Calculations on I4/mcm Pt3Ge(101) on P42/mnm SnO2(101) with r²SCAN+rVV10 with HSE06 band edges (remark: this method failed a lab check: a barrier's change between two metals on one substrate) yield an electron Schottky barrier of 0.45 eV and a hole Schottky barrier of 2.40 eV.
With r²SCAN+rVV10 with HSE06 band edges, we obtain for LaGaO3(120) covered by Ir(111) an electron Schottky barrier of 2.88 eV.
Calculations on polar orthorhombic hafnia-structured ZrO2(100) covered by Mo(110) with r²SCAN+rVV10 with HSE06 band edges yield an electron Schottky barrier of 1.22 eV.
Calculations on Pm-3m FeCo(110) deposited on Pnma CaSnO3(001) with r²SCAN+rVV10 with HSE06 band edges (remark: this method failed a lab check: a barrier's change between two metals on one substrate) yield an electron Schottky barrier of 0.380 eV and a hole Schottky barrier of 3.83 eV.